{"formula": "Cu2CdSnS2Se2", "sg": "C2, #5", "xc": "r2SCAN", "unit cell volume (Z = 2) [Å³]": 364.9, "volume per atom [Å³]": 22.81}
{"formula": "Cu5BO3Se", "sg": "P1, #1", "xc": "r2SCAN+rVV10", "unit cell volume [Å³]": 1059, "number of atoms in the cell": 80, "volume per atom [Å³]": 13.24}
{"formula": "Nb2CrN3", "sg": "I4/mmm, #139", "xc": "PET-OMat-S (machine-learned potential)", "conventional cell volume [Å³]": 125.6, "number of atoms in the cell": 12}
{"formula": "trigonal Te", "sg": "P3221", "xc": "PBE+D3(BJ)", "unit cell volume [Å³]": 96.11, "number of atoms in the cell": 3}
{"formula": "RuSe2", "sg": "Pa-3", "xc": "PET-OMAD-S (machine-learned potential)", "volume of the conventional unit cell [Å³]": 206.8, "number of formula units Z": 4}
{"formula": "InScCu2", "sg": "Immm, #71", "xc": "r2SCAN", "conventional cell volume [Å³]": 128.7, "number of atoms in the cell": 8}
{"formula": "chalcopyrite copper aluminum disulfide", "sg": "I-42d, #122", "xc": "PBEsol", "volume of the conventional unit cell (Z = 4) [Å³]": 289.2, "volume per atom [Å³]": 18.07}
{"formula": "bixbyite dysprosia", "xc": "LDA", "cell volume V (Z = 16) [Å³]": 1141}
{"formula": "La4MgZn", "sg": "P4/mmm, #123", "xc": "r2SCAN", "unit-cell volume [Å³]": 192.2, "number of formula units Z": 1, "volume per atom [Å³]": 32.03}
{"formula": "Zr2Ga", "sg": "I4/mcm", "xc": "rev-vdW-DF2", "conventional cell volume (12 atoms) [Å³]": 241.1}
{"formula": "YCd2PO6", "sg": "R-3, #148", "xc": "MACE-MPA-0 (machine-learned potential)", "conventional cell volume (hexagonal axes) [Å³]": 349.9, "number of atoms in the cell": 30}
{"formula": "NiAl", "sg": "P213", "xc": "PBE", "cell volume V [Å³]": 99.05, "number of formula units Z": 4, "volume per atom [Å³]": 12.38}